C49-TiSi2 / SevenNet-0 (machine-learned potential) / lowest optical phonon at the zone centre (negative if imaginary) 102.1 cm⁻¹
MoV2TaO6 (space group R3), +0.8% isotropic strain within the (0001) plane / r2SCAN / largest spin moment on one atom 1.847 μB / mean in-plane stress, positive in tension 1.358 GPa
FrPdF3 (space group Pm-3m) / r2SCAN / magnetic moment 0.00 μB per atom
Mo3Bi2O12 (space group P2_1/c), Ag replacing Bi (Ag(Bi)) / the study of a defect (r²SCAN, against HSE06's band edges) / defect's formation energy in mid-gap, under the growth that favours it 1.50 eV
BS2 (space group P2_1/c), electrons as charge carriers / r²SCAN + SOC / Seebeck coefficient at 900 K (doping 1e+18 per cm³) -808 μV/K / Seebeck coefficient at 900 K (doping 1e+19 per cm³) -610 μV/K / Seebeck coefficient at 900 K (doping 1e+20 per cm³) -412 μV/K / Seebeck coefficient at 900 K (doping 1e+21 per cm³) -216 μV/K
Cu8GaAl2 (space group C2/m) / r2SCAN / unscreened plasma energy of free electrons 7.70 eV / least unscreened plasma energy over polarisations 7.34 eV / lowest plasmon 16.58 eV / plasmonic quality −ε1/ε2 at 633 nm 1.1 / sunlight absorbed by an opaque piece 23 % / daylight through a 10 nm film 36 %
P-6m2 InSe(0001) on F-43m GaP(111)B / r²SCAN+rVV10 with HSE06 band edges / valence offset (film less substrate) -1.08 eV / conduction offset (film less substrate) -2.19 eV
Ni2PdCo2 (space group C2/m) / PBEsol (remark: without LO-TO splitting) / highest zone-center phonon 262 cm⁻¹